* ZrI2Br (Cmcm): r²SCAN+rVV10 states at the Fermi level per eV per atom of its element (Zr 4d) 0.42, states at the Fermi level per eV per atom of its element (I 5p) 0.042, states at the Fermi level per eV per atom of its element (Br 4p) 0.020
* Fe2IrPd (Pmmm): r2SCAN states at the Fermi level per eV per atom of its element (Fe 3d) 0.63, states at the Fermi level per eV per atom of its element (Ir 5d) 0.37, states at the Fermi level per eV per atom of its element (Pd 4d) 0.23